Calculated properties

Calculations on SrGeTeO6(0001) surface (space group P312) with r2SCAN meta-GGA yield an adsorption energy of the undissociated H2 molecule with the r²SCAN meta-GGA of -0.16 eV.